compound  space group  functional  50 K vibrational entropy [J/(mol K)]  100 K vibrational entropy [J/(mol K)]  200 K vibrational entropy [J/(mol K)]  298 K vibrational entropy [J/(mol K)]  600 K vibrational entropy [J/(mol K)]  1000 K vibrational entropy [J/(mol K)]
CrVO4-type indium phosphate (InPO4)  -  DFT (r2SCAN)  6.6  24.6  64.8  100.2  180.6  250.2
V2Cs3Cl9  No. 194  r2SCAN+U+rVV10  92  224  416  543  780  956
GaNiDy3S7  No. 173  DFT (r2SCAN)  38  120  265  371  570  720
BeMgSe2  No. 8  DFT (r2SCAN)  10.8  34.0  76.8  109.2  173.6  223.2